## hexagonal diamond Si [P6$_3$/mmc], [11$\bar{2}$0], [0001] shear strain component = +0.75%
DFT-PBEsol results
remark: doubtful: the gap is so narrow that the bands may be inverted
mean electron mass: 0.27 electron masses
measured: unstrained Si (phase not stated): electron mass 0.19 m_e (lowest value of the anisotropic mass)

## KBe$_2$PH$_2$ [Cmcm]
DFT (r2SCAN) results
electron mass (along a): 0.39 m_e
electron mass (along b): 0.73 m_e
electron mass (along c): 1.1 m_e

## Ca$_2$RhIn [Cm]
r2SCAN+rVV10 results
absorption of a small sphere in water (400 to 700 nm): 24 μm²/μm³
absorption of a small sphere in water (700 to 1350 nm): 8.9 μm²/μm³

## Ca$_5$ZnO$_6$ [C2/m], chlorine on the oxygen site (Cl$_{\mathrm{O}}$), 8j site at (0.24, 0.34, 0.75)
r2SCAN with HSE06 band edges results
remark: further charges may be stable
unpaired electrons (charge +1): 0.00
unpaired electrons (charge 0): 1